At the EAM (force field) level, FePtNi [P3m1] shows a cell volume of 36.40 Å³, a number of formula units Z of 1 and a volume per atom of 12.13 Å³.
According to DFT (PBEsol), RbPrSe$_{2}$ [R$\bar{3}$m] has a unit-cell volume (hexagonal axes) of 379.0 Å³ and a number of atoms in the cell of 12.
At the DFT (PBEsol) level, MnFeSn [Pnma] shows a unit cell volume (12 atoms) of 173.9 Å³ and a volume per atom of 14.49 Å³.
At the DFT (PBEsol) level, Ti$_{2}$SiWC$_{4}$ [P3m1] shows a unit cell volume (8 atoms) of 97.21 Å³.